{"compound": "MgSb", "space_group": "P6_3/mmc, No. 194", "method": "r2SCAN", "hyperbolic bandwidth [eV]": 0.00, "C* (CIE L*C*h)": 26, "lightness in CIE L*a*b* colour space": 71, "a* (CIE 1976 L*a*b*)": 24, "b*": 10, "lowest plasma energy ħω_p over all polarisations [eV]": 5.09}
{"compound": "Ca2Tl3In", "space_group": "P-3m1, No. 164", "method": "r2SCAN", "hyperbolic bandwidth [eV]": 0.00, "C* (CIE L*C*h)": 5, "lightness in CIE L*a*b* colour space": 85, "a* (CIE 1976 L*a*b*)": 1, "b*": 4, "lowest plasma energy ħω_p over all polarisations [eV]": 5.91}